First-principles data

Within r²SCAN+rVV10, SrGdAuTe2Se (space group Cmcm, #63) is found to have an energy above hull (E_hull) of 54 meV per atom, an atomisation energy per atom of 4.43 eV/atom, a D_calc of 7.56 g/cm3 and a formation energy per atom including spin-orbit coupling of -1.463 eV/atom. Mg3Pd12Te (space group P4/mmm) was studied in r2SCAN, where its computed Eg equals 0.00 eV. Within r2SCAN, TmAc2ScS6 (space group P21/c) is found to have a DOS effective mass md* of the conduction band of 1.2 m0, an electron effective density of states (Nc) at 300 K of 3.3e+19 per cm³, an E_CB2 − E_CB1 of 0.05 eV, a hole mass of 0.65 m0, a valence-band density-of-states effective mass of 0.75 m0 and an effective density of states in the valence band at 300 K of 1.6e+19 per cm³. The (100) facet of Fe6CoSi (space group P4/mmm, #123) (terminated by Fe3Si over Fe3Co) was studied in r2SCAN, where its E_vac − EF equals 4.61 eV. Within r²SCAN+rVV10, Ge17Sb33Te50 glass (at.%) (remark: a learned potential made the glass) is found to have a material density of 5.769 g/cm3, a Young's modulus of 22.352 GPa, an average atomic coordination of 2.850, a mean bond length of 2.834 Å and a formation energy of 0.044 eV/atom. Within r²SCAN+rVV10, LiTl2NbS4 (space group Fddd) is found to have an average Bader volume of Li of 3.6 Å^3, an average Bader volume of Tl of 31.7 Å^3, an average Bader volume of Nb of 13.8 Å^3 and an average Bader volume of S of 32.8 Å^3. Within r2SCAN, alpha-silicon nitride is found to have a linear thermal expansion coefficient αa at 300 K of 1.2 ppm/°C, an axial thermal expansivity (1/b)(db/dT) at 300 K of 1.2 ppm/°C and an αc(300 K) of 1.2 ppm/°C. Experimentally, it has a linear thermal expansion coefficient of 3.61 10⁻⁶/K (α, in the basal plane, 273 to 1273 K) and a linear thermal expansion coefficient of 3.14 10⁻⁶/K (α, along c, 273 to 773 K). Within r2SCAN, TaNbMo3 (space group C2/m, #12) is found to have an abs(CQ) for Nb of 9.28 MHz and a highest Nb NQR frequency of 1.47 MHz. Pd3Au (space group I4/mmm, #139) was studied in r2SCAN, where its computed Eg equals 0.00 eV. Zn3SnSeTe3 (space group P4/mmm, #123) was studied in PBEsol, where its C33 equals 104.3 GPa, its C44 equals 24.84 GPa, its ν_VRH equals 0.292, its longitudinal sound speed in the polycrystalline material equals 3.744 km/s, its transverse sound velocity vt of the polycrystalline aggregate equals 2.030 km/s and its θD from the mean sound velocity equals 233.9 K. Within r2SCAN, Ca4Au10In3 (space group Cmce, #64) is found to have a bulk modulus K of 82 GPa. Rb6InBi3 (space group P21/m) was studied in r²SCAN+rVV10, where its volume equals 43.4 Å³/atom. Within r²SCAN+U, quadruple perovskite EuCu3Fe4O12 is found to have a minimum copper–oxygen bond distance d_min of 1.86 Å, a minimum iron–oxygen bond distance d_min of 2.00 Å and a minimum europium–oxygen bond distance d_min of 2.60 Å. SnO(SO4) (space group C2/c, #15) was studied in r2SCAN, where its highest lattice vibrational frequency equals 1234 1/cm, its highest zone-center longitudinal optical phonon frequency equals 1234 1/cm, its ⟨ωph⟩ equals 488 1/cm, its Debye temp. (from avg. phonon frequency) equals 937 K, its largest gap in the vibrational density of states (VDOS) equals 130 1/cm and its ZPVE equals 90.8 meV per atom. Conduction electrons in CaMgSn (space group Pnma, #62) was studied in r²SCAN+SOC (remark: The undoped crystal's own electrons and holes change the coefficient by 10 μV/K or more up to 10²⁰ per cm³ at 300 K, up to 10²⁰ at 600 K and up to 10²⁰ at 900 K, and the second set's often at heavier doping and lower temperature too. Those values hang on the overlap, and on giving electrons and holes the same relaxation time. r2SCAN can close a real gap. HSE06 gives these bands no gap), where its peak thermoelectric power factor per relaxation time at 600 K for a thermopower magnitude of 100 μV/K or more equals 35 ×10¹⁰ W/(m K² s). Within r²SCAN+rVV10, F-43m BAs (111)B on P63/mmc InSe (0001) is found to have a work of separation of 0.235 J/m2 and a minimum distance across the interface d_min of 3.48 Å. Y4MgAl3 (space group P4/mmm, #123) was studied in r2SCAN, where its partial DOS of Y 4d states at EF per eV and Y atom equals 0.69 and its partial DOS of Al 3p states at EF per eV and Al atom equals 0.17. Within r²SCAN+rVV10, In3SbSe6 (space group P21/m) is found to have an energy above hull (E_hull) of 50 meV per atom, an atomisation energy per atom of 3.23 eV/atom, a D_calc of 6.05 g/cm3 and a formation energy per atom including spin-orbit coupling of -0.530 eV/atom. Within SevenNet-0 (machine-learned potential), IrRu7 (space group Fm-3m, #225) is found to have a volume of 14.0 Å³/atom. AgGe13Si17P (space group Pm) was studied in HSE06, where its computed Eg equals 0.00 eV. Within r²SCAN+U, TiV2O7 (space group Pbca, #61) is found to have a bulk modulus K of 52 GPa. Within r²SCAN+U+rVV10, AgCoO2 (space group P63/mmc) is found to have a net magnetic moment μ of 0.00 μ_B/atom. Within r²SCAN+U, CoRuAsO6 (space group P-31c) is found to have an EFG Vzz (Co) of 8.77 ×10²¹ V/m², a η of the EFG at Co of 0.31, an abs(CQ) for Co of 89.0 MHz, a highest Co NQR frequency of 18.9 MHz, an EFG Vzz (Ru) of 3.44 ×10²¹ V/m² and a η of the EFG at Ru of 0.10. Within rev-vdW-DF2, Ge3Bi2Se6 (space group R3m, #160) (at 1.5 GPa) is found to have a density of states N(E) averaged over approximately EF ± 0.4 eV of 0.217 states/eV per atom.